DFT results

GaP in P6_3/mmc, hexagonal | r²SCAN | density: 4.95 g/cm³ | energy above competing phases: 538 meV/atom | cohesive energy: 3.10 eV/atom | states at Fermi level: 0.32 per eV per atom [measured: GaP (cubic -43m, F-43m): density = 4130 kg/m³, or 4.13 g/cm³; GaP (zincblende, F-43m): cohesive energy = 3.51 eV per atom]
a-GeSbTeS (atomic ratio Ge:Sb:Te:S = 23:20:19:38) | r²SCAN+rVV10 (remark: a learned potential made the glass) | density: 4.42 g/cm³
Cu3V2O8 in P21/c | r²SCAN+U | density: 4.68 g/cm³ | energy above competing phases: -3 meV/atom [measured: Cu3V2O8 (mcbirneyite, P-1): density = 4.5 g/cm³ (calculated from X-ray cell)]
In3SnGeBiAs2 in R3m, rhombohedral | r²SCAN | density: 6.00 g/cm³ | energy above competing phases: 57 meV/atom | cohesive energy: 2.95 eV/atom | states at Fermi level: 0.08 per eV per atom
Li8As2Te in Immm | r²SCAN | density: 3.04 g/cm³ | energy above competing phases: 32 meV/atom | cohesive energy: 2.77 eV/atom
TiGe in I4_1/amd, tetragonal | r²SCAN | density: 6.24 g/cm³ | energy above competing phases: 41 meV/atom | cohesive energy: 4.89 eV/atom | states at Fermi level: 0.48 per eV per atom [measured: TiGe (orthorhombic, Pmm2): density = 5.86 g/cm³]
Mo3Ba4O10 in C2/m, monoclinic | r²SCAN+U | density: 6.70 g/cm³
amorphous Si56Al30B14 oxide | r²SCAN+rVV10 (remark: a learned potential made the glass) | density: 2.37 g/cm³
a-Sn16.3Zn10.5Al9.7Ga2.3O61.2 | r²SCAN+rVV10 (remark: a learned potential made the glass) | density: 5.55 g/cm³
ZrWS3Se in P3m1 | r²SCAN+rVV10 | density: 5.973 g/cm³ | mean distance to the nearest neighbour: 2.509 Å | lattice constant a: 3.492 Å | lattice constant c: 11.85 Å | mean distance from the W site to its 6 nearest neighbours: 2.510 Å
NiCo6La12 in Im-3, cubic | r²SCAN | density: 6.80 g/cm³
orthorhombic Bi2SiO5 in Cmc2_1, orthorhombic | r²SCAN+rVV10 | density: 7.97 g/cm³ | energy above competing phases: 2 meV/atom | cohesive energy: 5.07 eV/atom
amorphous Ge37Te63 | a learned potential | density: 5.353 g/cm³ | number density: 30.052 atoms/nm³ | mean coordination: 2.878
a-Si–Y–Al–O–N (17.7 at.% Si, 12.3 at.% Y, 11.1 at.% Al, 35.3 at.% O and 23.5 at.% N) | a learned potential | density: 3.694 g/cm³ | number density: 79.761 atoms/nm³ | mean coordination of the cations: 4.821
Ge2WSe7 in P2 | r²SCAN | density: 5.22 g/cm³ | energy above competing phases: 29 meV/atom | cohesive energy: 3.69 eV/atom
ScCoCuF7 in P2_1/c, monoclinic | r²SCAN+U | density: 4.05 g/cm³ | energy above competing phases: 24 meV/atom
TiPb3O5 in Pmmn, orthorhombic | r²SCAN | density: 8.26 g/cm³ | energy above competing phases: 10 meV/atom | cohesive energy: 5.00 eV/atom
MoV5N6 in P-62m, hexagonal | r²SCAN | density: 6.87 g/cm³ | energy above competing phases: -11 meV/atom | cohesive energy: 6.04 eV/atom | states at Fermi level: 0.18 per eV per atom
SrRu2SiBi2 in P4mm, tetragonal | r²SCAN | density: 8.12 g/cm³ | energy above competing phases: 312 meV/atom | cohesive energy: 4.20 eV/atom | states at Fermi level: 0.53 per eV per atom
amorphous Mo58N24Si12B6 | r²SCAN (remark: a learned potential made the glass) | density: 8.15 g/cm³
ordered Ba0.5Ca0.5Zn0.5Mg0.5 in F-43m, cubic | r²SCAN | density: 3.389 g/cm³ | mean distance to the nearest neighbour: 3.490 Å | lattice constant a: 8.059 Å | mean distance from the Mg site to its 8 nearest neighbours: 3.490 Å
Co7Ho2B3 in P6/mmm, hexagonal | r²SCAN | density: 9.42 g/cm³
Fe2TaGa in Fm-3m | r²SCAN | density: 11.30 g/cm³ | energy above competing phases: 56 meV/atom | cohesive energy: 5.18 eV/atom | states at Fermi level: 0.40 per eV per atom
Sr4SnN4 in P21/c | r²SCAN | density: 4.96 g/cm³ | energy above competing phases: 25 meV/atom | cohesive energy: 3.99 eV/atom